Calculated properties

r2SCAN predicts that WNbSrTe₅ (space group P2₁/m) has a magnetic moment of 0.0 Bohr magnetons per atom.
PBEsol predicts that Sc₄MgC₂S (space group P6̄m2) has a lowest optical-branch frequency at the BZ center (negative for an imaginary mode) of 77.03 cm⁻¹, an ab-plane electron-phonon resistivity at 300 K of 25.34 μΩ-cm, an EPC constant λ of 0.279 and an electron mean free path at 300 K of 5.726 nm.
r2SCAN+rVV10 with HSE06 band edges gives the point defect V_Sc in Sc₂CF₂ (space group P3̄m1) a zero-phonon line for electron capture in charge state -1 of 1.01 eV, a Franck–Condon relaxation energy on electron trapping by the -1 charge state of 0.53 eV, an average phonon energy for electron capture in charge state -1 of 54 meV, a lower-bound estimate of the Huang–Rhys parameter S for electron trapping in charge state -1 of 9.8, a classical barrier height Eb for radiationless electron capture at defect charge -1 of 0.11 eV and a photoluminescence peak energy for radiative recombination of a conduction-band electron with the defect in charge state -1 of 0.48 eV.
r2SCAN+rVV10 with HSE06 band edges predicts that MgO(001) covered by Pb(001) has an n-SBH of 3.88 eV.
r2SCAN shifted to the HSE06 gap predicts that MnLa₄OSe₆ (space group P6₃mc) has an ordinary-ray index of refraction at a wavelength of 589 nm of 2.82 and a refractive index along the c axis at 589 nm of 2.87.
r2SCAN+rVV10 gives LaSbTe (space group P4/nmm) a wavelength of the dip in R(λ) of 590 nm and a reflectivity at the dip of 24 %.
r2SCAN gives Ga₂Ag₅Mg₄ (space group P2/m) a main component Vzz of the EFG tensor at Ga of 6.79 ×10²¹ V/m², an EFG asymmetry parameter η at the Ga site of 0.15, a Ga quadrupolar coupling magnitude of 28.1 MHz and a highest pure quadrupole resonance frequency of gallium of 14.1 MHz.
r2SCAN predicts that Sn₂Sr₃Si₂ (space group Immm) has an average QTAIM charge of Sr of 1.32 e, an average QTAIM charge of Sn of -1.08 e and an average QTAIM charge of Si of -0.90 e.
r2SCAN+rVV10 predicts that amorphous Si81Y13La6 oxide (remark: a learned potential made the glass) has a Cahill-Pohl minimum thermal conductivity at 300 K of 0.95 W/(m·K), a Cahill–Pohl κ_min(T → ∞) of 1.1 W/(m·K), a longitudinal elastic wave speed of 5.19 km s⁻¹ and a S-wave velocity of 3.04 km s⁻¹.
r2SCAN predicts that Al₁₂Pt₆Ba (space group R3̄m) has a volume-normalized absorption cross section of a small nanosphere in water (400–700 nm) of 12 μm²/μm³ and a volume-normalized absorption cross section of a small nanosphere in water (700–1350 nm) of 3.7 μm²/μm³.
r2SCAN gives Co₃LuB₂(0001) (space group P6/mmm) (outermost layer 3 Co, subsurface LuB₂) a workfunction of 4.6 eV.
HISS predicts that substitutional vanadium on the Zr site (site 1 of 2) in ordered ZrIn₀.₅Al₀.₅ (space group I4̄m2) (substitution level 1/18) has a N(E) within ~0.4 eV of EF of 0.344 states/eV per atom.
HSE06 with spin–orbit coupling predicts that CB electrons in Na₂CN₂ (space group C2/m) has a Seebeck coefficient α for a doping density of 1e+18/cm³ at 900 K of -591 uV/K, a Seebeck coefficient α for a doping density of 1e+19/cm³ at 900 K of -394 uV/K, a Seebeck coefficient α for a doping density of 1e+20/cm³ at 900 K of -204 uV/K and a Seebeck coefficient α for a doping density of 1e+21/cm³ at 900 K of -64 uV/K.
PBEsol gives BiLi₉Sb₂ (space group Immm) (biaxially strained by +0.75% in the (001) plane) an average volume per atom of 18 A^3/atom.
r2SCAN predicts that NiNdC₂ (space group Amm2) has an unscreened Drude ħω_p of 3.16 eV, a lowest principal unscreened plasma frequency of 2.33 eV, a lowest plasmon frequency of 15.30 eV, an interband absorption onset energy of 0.42 eV, an opaque-surface solar absorptance α_sol of 59 % and a visible light transmittance of a 10 nm film of 38 %.
HSE06 gives PdTa₂ (space group P4/nmm) an average volume per atom of 17 A^3/atom.